Simulation summary

1. Sr₂PtZnN in P2₁/m: r2SCAN meta-GGA bare intraband plasma frequency ħω_p 3.17 eV, minimum unscreened plasma energy over polarizations 1.45 eV, solar absorptance at zero transmittance 60 %, visible transmittance T_vis at a film thickness of 10 nm 40 %, hyperbolic bandwidth 0.66 eV, mean imaginary part of the interband dielectric function from 800 to 2500 nm 5.7
2. YCu₂GeSi in I4mm: r2SCAN meta-GGA bare intraband plasma frequency ħω_p 4.90 eV, minimum unscreened plasma energy over polarizations 4.75 eV, energy of the lowest plasmon mode 16.34 eV, LSPR quality factor −ε′/ε″ (λ = 633 nm) 0.01, solar absorptance at zero transmittance 45 %, visible transmittance T_vis at a film thickness of 10 nm 29 %
3. Ca₂Pt₃CuAs₄ in P4̄m2: r2SCAN meta-GGA bare intraband plasma frequency ħω_p 4.20 eV, minimum unscreened plasma energy over polarizations 3.29 eV, energy of the lowest plasmon mode 15.97 eV, LSPR quality factor −ε′/ε″ (λ = 633 nm) 0.57, solar absorptance at zero transmittance 43 %, visible transmittance T_vis at a film thickness of 10 nm 48 %
4. WPd₆Cu₅ in Cmmm: r2SCAN meta-GGA bare intraband plasma frequency ħω_p 3.63 eV, minimum unscreened plasma energy over polarizations 2.65 eV, LSPR quality factor −ε′/ε″ (λ = 633 nm) 0.24, solar absorptance at zero transmittance 34 %, visible transmittance T_vis at a film thickness of 10 nm 14 %, hyperbolic bandwidth 0.00 eV
5. Mg₆Ag₅In in Immm: r2SCAN meta-GGA bare intraband plasma frequency ħω_p 7.07 eV, minimum unscreened plasma energy over polarizations 6.69 eV, energy of the lowest plasmon mode 8.88 eV, LSPR quality factor −ε′/ε″ (λ = 633 nm) 1.1, solar absorptance at zero transmittance 19 %, visible transmittance T_vis at a film thickness of 10 nm 19 %
6. Mg₂Ag₃Zn₄ in C2/m: r2SCAN meta-GGA bare intraband plasma frequency ħω_p 7.53 eV, minimum unscreened plasma energy over polarizations 6.61 eV, energy of the lowest plasmon mode 10.16 eV, LSPR quality factor −ε′/ε″ (λ = 633 nm) 1.1, solar absorptance at zero transmittance 20 %, visible transmittance T_vis at a film thickness of 10 nm 19 %
7. LaMg₂Ag₄ in I4/mmm: r2SCAN meta-GGA bare intraband plasma frequency ħω_p 4.88 eV, minimum unscreened plasma energy over polarizations 4.72 eV, energy of the lowest plasmon mode 9.61 eV, LSPR quality factor −ε′/ε″ (λ = 633 nm) 0.67, solar absorptance at zero transmittance 33 %, visible transmittance T_vis at a film thickness of 10 nm 29 %
8. CrB-type tantalum monoboride: r2SCAN meta-GGA bare intraband plasma frequency ħω_p 5.13 eV, minimum unscreened plasma energy over polarizations 4.42 eV, energy of the lowest plasmon mode 23.39 eV, LSPR quality factor −ε′/ε″ (λ = 633 nm) 0.03, solar absorptance at zero transmittance 42 %, visible transmittance T_vis at a film thickness of 10 nm 24 %
9. Ca₂Cu₆Ge₅ in I4/mmm: r2SCAN meta-GGA bare intraband plasma frequency ħω_p 5.31 eV, minimum unscreened plasma energy over polarizations 4.51 eV, energy of the lowest plasmon mode 14.96 eV, LSPR quality factor −ε′/ε″ (λ = 633 nm) 1.1, solar absorptance at zero transmittance 37 %, visible transmittance T_vis at a film thickness of 10 nm 56 %
10. AlSn₄ in P2/c: r2SCAN meta-GGA bare intraband plasma frequency ħω_p 6.36 eV, minimum unscreened plasma energy over polarizations 5.82 eV, energy of the lowest plasmon mode 13.60 eV, LSPR quality factor −ε′/ε″ (λ = 633 nm) 1.3, solar absorptance at zero transmittance 17 %, visible transmittance T_vis at a film thickness of 10 nm 13 %
11. Co₂GaAl in P4/mmm: r2SCAN meta-GGA bare intraband plasma frequency ħω_p 4.39 eV, minimum unscreened plasma energy over polarizations 3.19 eV, solar absorptance at zero transmittance 48 %, visible transmittance T_vis at a film thickness of 10 nm 31 %, mean imaginary part of the interband dielectric function from 800 to 2500 nm 22
12. Sc₃Pd₄Sn in P4/mmm: r2SCAN meta-GGA bare intraband plasma frequency ħω_p 4.57 eV, minimum unscreened plasma energy over polarizations 3.98 eV, energy of the lowest plasmon mode 11.86 eV, LSPR quality factor −ε′/ε″ (λ = 633 nm) 0.42, solar absorptance at zero transmittance 43 %, visible transmittance T_vis at a film thickness of 10 nm 46 %
13. Mg₂PdPt in I4/mmm: r2SCAN meta-GGA bare intraband plasma frequency ħω_p 6.87 eV, minimum unscreened plasma energy over polarizations 6.29 eV, energy of the lowest plasmon mode 15.50 eV, LSPR quality factor −ε′/ε″ (λ = 633 nm) 0.88, solar absorptance at zero transmittance 28 %, visible transmittance T_vis at a film thickness of 10 nm 33 %
14. Y₆MgAl₅ in Cmmm: r2SCAN meta-GGA bare intraband plasma frequency ħω_p 2.98 eV, minimum unscreened plasma energy over polarizations 2.71 eV, energy of the lowest plasmon mode 13.39 eV, LSPR quality factor −ε′/ε″ (λ = 633 nm) 0.08, solar absorptance at zero transmittance 43 %, visible transmittance T_vis at a film thickness of 10 nm 18 %
15. YMoGe in Pnma: r2SCAN meta-GGA bare intraband plasma frequency ħω_p 2.94 eV, minimum unscreened plasma energy over polarizations 2.37 eV, energy of the lowest plasmon mode 16.97 eV, solar absorptance at zero transmittance 49 %, visible transmittance T_vis at a film thickness of 10 nm 22 %, hyperbolic bandwidth 0.00 eV
16. Ba₃Mg₃Ag₈ in Immm: r2SCAN meta-GGA bare intraband plasma frequency ħω_p 3.68 eV, minimum unscreened plasma energy over polarizations 3.14 eV, energy of the lowest plasmon mode 7.96 eV, LSPR quality factor −ε′/ε″ (λ = 633 nm) 0.96, solar absorptance at zero transmittance 29 %, visible transmittance T_vis at a film thickness of 10 nm 36 %
17. Ni₉IrGe₂ in P4/mmm: r2SCAN meta-GGA bare intraband plasma frequency ħω_p 3.54 eV, minimum unscreened plasma energy over polarizations 3.00 eV, energy of the lowest plasmon mode 17.91 eV, LSPR quality factor −ε′/ε″ (λ = 633 nm) 0.52, solar absorptance at zero transmittance 32 %, visible transmittance T_vis at a film thickness of 10 nm 19 %
18. Ca5PtAg2 in Pbam: r2SCAN meta-GGA bare intraband plasma frequency ħω_p 3.17 eV, minimum unscreened plasma energy over polarizations 2.83 eV, energy of the lowest plasmon mode 10.35 eV, LSPR quality factor −ε′/ε″ (λ = 633 nm) 1.2, solar absorptance at zero transmittance 34 %, visible transmittance T_vis at a film thickness of 10 nm 49 %
19. In₆Sn in R3̄: r2SCAN meta-GGA bare intraband plasma frequency ħω_p 8.65 eV, minimum unscreened plasma energy over polarizations 8.10 eV, energy of the lowest plasmon mode 11.44 eV, LSPR quality factor −ε′/ε″ (λ = 633 nm) 1.7, solar absorptance at zero transmittance 13 %, visible transmittance T_vis at a film thickness of 10 nm 13 %
20. Co₃PtSe₈ in C2/m: r2SCAN+rVV10 bare intraband plasma frequency ħω_p 3.84 eV, minimum unscreened plasma energy over polarizations 2.94 eV, energy of the lowest plasmon mode 21.62 eV, solar absorptance at zero transmittance 47 %, visible transmittance T_vis at a film thickness of 10 nm 26 %, hyperbolic bandwidth 0.00 eV
21. Y₃NbAl₈ in R3m: r2SCAN meta-GGA bare intraband plasma frequency ħω_p 2.33 eV, minimum unscreened plasma energy over polarizations 1.91 eV, energy of the lowest plasmon mode 15.22 eV, solar absorptance at zero transmittance 42 %, visible transmittance T_vis at a film thickness of 10 nm 16 %, hyperbolic bandwidth 0.00 eV
22. Sc₂PdAl₃ in R3̄m: r2SCAN meta-GGA bare intraband plasma frequency ħω_p 4.50 eV, minimum unscreened plasma energy over polarizations 4.37 eV, energy of the lowest plasmon mode 15.62 eV, LSPR quality factor −ε′/ε″ (λ = 633 nm) 0.44, solar absorptance at zero transmittance 39 %, visible transmittance T_vis at a film thickness of 10 nm 33 %
23. Sr₂CuZn₂ in C2/m: r2SCAN meta-GGA bare intraband plasma frequency ħω_p 3.31 eV, minimum unscreened plasma energy over polarizations 2.54 eV, LSPR quality factor −ε′/ε″ (λ = 633 nm) 1.1, solar absorptance at zero transmittance 29 %, visible transmittance T_vis at a film thickness of 10 nm 44 %, mean imaginary part of the interband dielectric function from 800 to 2500 nm 41
24. Ta₂W₅Mo in Pbam: r2SCAN meta-GGA bare intraband plasma frequency ħω_p 6.49 eV, minimum unscreened plasma energy over polarizations 6.20 eV, energy of the lowest plasmon mode 15.42 eV, LSPR quality factor −ε′/ε″ (λ = 633 nm) 0.13, solar absorptance at zero transmittance 37 %, visible transmittance T_vis at a film thickness of 10 nm 21 %
25. Ba₂InSnO₆ in Fm3̄m: r2SCAN meta-GGA bare intraband plasma frequency ħω_p 1.83 eV, energy of the lowest plasmon mode 1.24 eV, width of the transparency window above the plasmon 4.96 eV, solar absorptance at zero transmittance 79 %, visible transmittance T_vis at a film thickness of 10 nm 97 %, mean imaginary part of the interband dielectric function from 800 to 2500 nm 2.0
26. Ag₃SeS in C2/m: r2SCAN meta-GGA bare intraband plasma frequency ħω_p 2.62 eV, minimum unscreened plasma energy over polarizations 1.07 eV, energy of the lowest plasmon mode 11.56 eV, solar absorptance at zero transmittance 69 %, visible transmittance T_vis at a film thickness of 10 nm 79 %, hyperbolic bandwidth 0.00 eV
27. Ni₅Zn₂AlB₂ in P4/mbm: r2SCAN meta-GGA bare intraband plasma frequency ħω_p 4.02 eV, minimum unscreened plasma energy over polarizations 3.15 eV, energy of the lowest plasmon mode 15.83 eV, LSPR quality factor −ε′/ε″ (λ = 633 nm) 0.40, solar absorptance at zero transmittance 38 %, visible transmittance T_vis at a film thickness of 10 nm 34 %
28. YFeRuB2 in I-4m2: r2SCAN meta-GGA bare intraband plasma frequency ħω_p 4.11 eV, minimum unscreened plasma energy over polarizations 3.99 eV, energy of the lowest plasmon mode 17.63 eV, solar absorptance at zero transmittance 46 %, visible transmittance T_vis at a film thickness of 10 nm 26 %, hyperbolic bandwidth 0.00 eV
29. MgPd₂Te in P4/mmm: r2SCAN meta-GGA bare intraband plasma frequency ħω_p 6.12 eV, minimum unscreened plasma energy over polarizations 5.59 eV, energy of the lowest plasmon mode 14.85 eV, LSPR quality factor −ε′/ε″ (λ = 633 nm) 0.13, solar absorptance at zero transmittance 41 %, visible transmittance T_vis at a film thickness of 10 nm 37 %
30. SrCoNi in Imma: r2SCAN meta-GGA bare intraband plasma frequency ħω_p 3.27 eV, minimum unscreened plasma energy over polarizations 3.09 eV, energy of the lowest plasmon mode 9.34 eV, LSPR quality factor −ε′/ε″ (λ = 633 nm) 0.21, solar absorptance at zero transmittance 43 %, visible transmittance T_vis at a film thickness of 10 nm 27 %
31. Nb₄AlSnC₂ in P6̄m2: r2SCAN meta-GGA bare intraband plasma frequency ħω_p 4.67 eV, minimum unscreened plasma energy over polarizations 2.02 eV, energy of the lowest plasmon mode 18.24 eV, solar absorptance at zero transmittance 43 %, visible transmittance T_vis at a film thickness of 10 nm 26 %, hyperbolic bandwidth 0.00 eV
32. BaNiPtGe2 in I-4m2: r2SCAN meta-GGA bare intraband plasma frequency ħω_p 4.50 eV, minimum unscreened plasma energy over polarizations 3.22 eV, energy of the lowest plasmon mode 11.98 eV, LSPR quality factor −ε′/ε″ (λ = 633 nm) 0.49, solar absorptance at zero transmittance 45 %, visible transmittance T_vis at a film thickness of 10 nm 43 %